Simulation summary

ilmenite-type NiTiO3 by HSE06+D3 (remark: D3 may have made this false) → spin contribution to the Ni magnetic moment 1.70 μ_B; vs measured: ordered moment 2.25 μB (ilmenite, for Ni)